crystal, symmetry, case, method, result
InBP₂, "P3m1, trigonal", -, LDA, DOS within ~0.2 eV of EF 0.137 states/eV per atom
Sc₃PbC, "Pm-3m, cubic", -, rev-vdW-DF2, DOS within ~0.2 eV of EF 0.515 states/eV per atom
PtRuAgAl, "I-4m2, tetragonal", at the lattice parameters of TiRuAgAl, LDA, DOS within ~0.2 eV of EF 1.052 states/eV per atom; Fermi-surface average of vF 3.202 10⁵ m/s
rock-salt TiC, "Fm-3m, cubic", under 3 GPa, PBE, DOS within ~0.2 eV of EF 0.146 states/eV per atom